Computed values

r2SCAN+rVV10 predicts that C₇H₄N₂O₂Se (space group P2₁, No. 4) has an elastic stiffness C44 of 4.7 GPa, an elastic stiffness C55 of 3.9 GPa, an elastic stiffness C66 of 9.5 GPa, an elastic stiffness C15 of 0.5 GPa, an elastic stiffness C25 of -0.2 GPa and an elastic stiffness C35 of -6.2 GPa.

r2SCAN gives Y₃Ni₂Al₇ (space group R-3m, No. 166) an elastic stiffness C11 of 184 GPa, an elastic stiffness C12 of 47.6 GPa, an elastic stiffness C13 of 56.4 GPa, an elastic stiffness C33 of 200 GPa, an elastic stiffness C44 of 78.2 GPa and an elastic stiffness C14 of -5.0 GPa.